DFT results

| crystal | space group | functional | result |
|---|---|---|---|
| orpiment (As2S3) | - | r2SCAN+rVV10 | in-plane electron mass 1.6 m_e; electron DOS effective mass 3.6 m_e; effective density of states for electrons at T = 300 K 1.7e+20 cm^-3; energy separation between the two lowest conduction bands 0.00 eV; hole effective mass 1.1 m_e; in-plane m_h* 1.0 m_e |
| PtAuF6 | P-1 | r²SCAN | in-plane electron mass 4.4 m_e; electron DOS effective mass 14 m_e; effective density of states for electrons at T = 300 K 1.2e+21 cm^-3; energy of the next same-spin conduction band above the lowest conduction band 1.09 eV; hole effective mass 4.9 m_e; in-plane m_h* 4.9 m_e |
| BeHCl | Cmc21 | r2SCAN+rVV10 | in-plane electron mass 0.62 m_e; electron DOS effective mass 1.3 m_e; effective density of states for electrons at T = 300 K 3.7e+19 cm^-3; energy separation between the two lowest conduction bands 0.95 eV; hole effective mass 1.9 m_e; in-plane m_h* 1.9 m_e |
| NaGeVS3 | P21/m | r2SCAN+rVV10 | in-plane electron mass 5.7 m_e; electron DOS effective mass 5.7 m_e; effective density of states for electrons at T = 300 K 3.4e+20 cm^-3; energy of the next same-spin conduction band above the lowest conduction band 0.00 eV; separation between the spin-up and spin-down conduction band minima 0.54 eV; hole effective mass 0.87 m_e |
| NdIBr2 | C2/m | r2SCAN+rVV10 | in-plane electron mass 0.91 m_e; electron DOS effective mass 1.0 m_e; effective density of states for electrons at T = 300 K 2.5e+19 cm^-3; energy separation between the two lowest conduction bands 0.35 eV; hole effective mass 1.1 m_e; in-plane m_h* 1.4 m_e |
| ZrGeTeSe3 | Cmc21 | r2SCAN+rVV10 | in-plane electron mass 0.43 m_e; electron DOS effective mass 0.89 m_e; effective density of states for electrons at T = 300 K 2.1e+19 cm^-3; energy separation between the two lowest conduction bands 0.00 eV; hole effective mass 0.51 m_e; in-plane m_h* 0.48 m_e |